Simulation summary

## trigonal FrLuMo2O8 [P-3m1, No. 164]
r2SCAN+U results
atomic volume: 21.6 A^3/atom

## tetragonal Cl2F2InK [P4/mmm, No. 123]
r2SCAN meta-GGA results
splitting of the top two valence bands: 0.54 eV